Computed values

## Nb₅Ga₂C₄ (P6₃/mmc)
PBEsol results
net moment per formula unit: 0.00 μB

## NaThS₂ (R3̄m)
r²SCAN+rVV10 results
magnetic moment per formula unit: 0.00 μB

## zircon-type ErVO₄
r2SCAN results
remark: 4f moments left out
total spin moment per formula unit: 0.00 μB

## KLiZn₂P₂ (P3̄m1)
r2SCAN results
net magnetic moment: 0.00 μB/formula unit

## SnClF (P4/nmm)
r²SCAN+rVV10 results
net moment per formula unit: 0.00 μB

## YCo₂Ge₂ (P4/nmm)
r2SCAN results
net magnetic moment: 0.00 μB/formula unit

## Ti₂V₂O₇ (C2/m)
r²SCAN+U results
magnetic moment per formula unit: 0.00 μB

## Zr₄Ir₂Co (R3̄m)
r2SCAN results
remark: another spin order may be lower
magnetic moment per formula unit: 1.27 μB